Computed values

## K2NaTiOF5 (#79)
DFT-r2SCAN results
mean atomic volume: 14.3 Å3/atom

## Sr3SnS (#62)
r2SCAN+rVV10 results
bulk elastic modulus: 36 GPa